DFT results

AlGaN2 (R3m)
functional: PET-OMAD-S (machine-learned potential)
unit cell volume (hexagonal axes): 131.2 Å³
number of formula units Z: 3

S2Se4TaTi2 (P3m1)
functional: rev-vdW-DF2
unit cell volume: 193.5 Å³
number of formula units Z: 1
volume per atom: 21.50 Å³

Mn (Fm-3m)
functional: MEAM (force field)
unit cell volume: 50.07 Å³
number of atoms in the cell: 4

BrInSb2Se4 (C2/m)
functional: DFT-LDA
unit cell volume (Z = 4): 829.4 Å³

C20H18N4 (P-1)
functional: DFT-LDA
unit cell volume (Z = 1): 358.3 Å³

NiPdRu2Si2 (P-6m2)
functional: DFT (PBE)
unit cell volume (Z = 1): 78.27 Å³

LiO2V (R-3m)
functional: DFT (PBEsol)
unit cell volume (hexagonal axes, 12 atoms): 98.50 Å³

CoGeMg (P4/nmm)
functional: r2SCAN meta-GGA
unit cell volume (6 atoms): 90.96 Å³

Al2CoSi2 (C2/m)
functional: DFT (PBEsol)
unit cell volume: 280.5 Å³
number of formula units Z: 4

MgMnSn (P4/nmm)
functional: DFT (PBEsol)
unit cell volume: 112.6 Å³
number of formula units Z: 2

AgMgZn2 (I4/mmm)
functional: PET-MAD-S 1.6 (machine-learned potential)
unit cell volume: 127.7 Å³
number of atoms in the cell: 8

Ba2CuSbTe (P63/mmc)
functional: r2SCAN meta-GGA
unit cell volume (10 atoms): 347.0 Å³
volume per atom: 34.70 Å³

AlPt3 (I4/mcm)
functional: MACE-MPA-0 (machine-learned potential)
unit cell volume (16 atoms): 242.4 Å³

CuIr (P-6m2)
functional: DFT (PBE)
unit cell volume: 27.12 Å³
number of atoms in the cell: 2

AlNi2W (P4/mmm)
functional: DFT-LDA
unit cell volume: 47.85 Å³
number of formula units Z: 1
volume per atom: 11.96 Å³

Cl4K2NaRb (P2/m)
functional: PET-MAD-S 1.6 (machine-learned potential)
unit cell volume: 241.0 Å³
number of formula units Z: 1
volume per atom: 30.13 Å³

15R-SZn
functional: r2SCAN meta-GGA
unit cell volume (hexagonal axes, Z = 15): 586.6 Å³

AuBa2Sb (Fm-3m)
functional: DFT (PBEsol)
unit cell volume (16 atoms): 537.2 Å³

ScSe3Y (Cmcm)
functional: r2SCANh
unit cell volume: 472.4 Å³
number of atoms in the cell: 20
volume per atom: 23.62 Å³

Cd2Mg2S3Se (R3m)
functional: SOGGA
unit cell volume (hexagonal axes): 583.3 Å³
number of formula units Z: 3

GaInSSe (R3m)
functional: DFT (PBEsol)
unit cell volume (hexagonal axes): 255.1 Å³
number of formula units Z: 3
volume per atom: 21.26 Å³

Cr2SnGe (Pmma)
functional: r2SCAN meta-GGA
unit cell volume: 979.2 Å³
number of formula units Z: 12

SrB2O4 (Pbcn)
functional: DFT (PBEsol)
unit cell volume: 341.3 Å³
number of formula units Z: 4

Al4GaP5 (R3m)
functional: r2SCAN+rVV10
unit cell volume (hexagonal axes): 611.4 Å³
number of formula units Z: 3

Sb6SnTe10 (R-3m)
functional: r2SCAN+rVV10
unit cell volume (hexagonal axes): 1666 Å³
number of formula units Z: 3
volume per atom: 32.66 Å³

B1 NZr
functional: DFT (PBE)
unit cell volume: 97.10 Å³
number of formula units Z: 4

AgBHg2S2Se2 (Pmn21)
functional: PET-MAD-S 1.6 (machine-learned potential)
unit cell volume: 359.2 Å³
number of formula units Z: 2
volume per atom: 22.45 Å³

CdMnSe2 (Cm)
functional: DFT (PBEsol)
unit cell volume: 206.2 Å³
number of formula units Z: 2
volume per atom: 25.78 Å³

Pt5Se3Te (P3m1)
functional: vdW-DF3-opt2
unit cell volume (9 atoms): 181.4 Å³

AgCdI3 (C2/m)
functional: SevenNet-0+D3(BJ) (machine-learned potential)
unit cell volume (Z = 4): 685.4 Å³

Hf4S3Zr2 (P-1)
functional: HSE06 hybrid DFT
unit cell volume (Z = 1): 175.9 Å³

Al7As4P3 (C2)
functional: DFT (PBE)
unit cell volume: 625.7 Å³
number of formula units Z: 2